Formula; Symmetry; Theory; Unit cell volume (Z = 2) [Å³]
CaMg5Cu2; Immm, no. 71; r²SCAN; 345.3